DFT results

PET-MAD-S 1.6 (machine-learned potential) gives ZrTaNb2 (space group P4/mmm) a formation energy from the elements of 0.05 eV/atom. DFT (r2SCAN) predicts that La3PdGa5 (space group P-62m) has a formation energy from the elements of -0.74 eV/atom. vdW-DF-C09 predicts that In2AlNAs2 (space group P3m1) (remark: doubtful: it includes the strain energy of another functional's geometry) has a formation energy from the elements of -0.13 eV/atom. DFT (r2SCAN) gives RbNaScF5 (space group C2/c) a formation energy from the elements of -3.65 eV/atom. DFT (r2SCAN) gives Ag2Mo2O7 (space group C2/m) a formation energy from the elements of -1.58 eV/atom. PET-OMat-S (machine-learned potential) predicts that Ti2Mo2Pt (space group I4/mmm) has a formation energy from the elements of -0.52 eV/atom. DFT (r2SCAN) gives BaCu4N2 (space group C2/m) a formation energy from the elements of -0.18 eV/atom. DFT (r2SCAN) predicts that FrIrF6 (space group C2/m) has a formation energy from the elements of -2.13 eV/atom. DFT (r2SCAN) gives MgAgZnAl2 (space group I4mm) a formation energy from the elements of 0.00 eV/atom. DFT (r2SCAN) predicts that CsPm3F10 (space group Fm-3m) has a formation energy from the elements of -4.26 eV/atom. DFT (r2SCAN) gives LiCuBr2 (space group I-42d) a formation energy from the elements of -1.03 eV/atom. DFT (r2SCAN) gives Ti3V2Si3 (space group P63/mcm) a formation energy from the elements of -0.80 eV/atom.